First-principles data

Fe9LaZr2 [#166] / r2SCAN / unit-cell volume (hexagonal axes): 544.7 Å³ / number of atoms in the cell: 36
NaSbS2 [C2/m] / SevenNet-0 (machine-learned potential) / unit cell volume: 389.4 Å³ / number of formula units Z: 4 / volume per atom: 24.33 Å³
ordered CdS0.4Se0.2Te0.4 [#160] / PET-MAD-S 1.6 (machine-learned potential) / volume of the conventional unit cell (hexagonal axes, 30 atoms): 893.2 Å³
4H-germanium / GFN1-xTB (tight binding) / unit cell volume: 195.0 Å³ / number of atoms in the cell: 8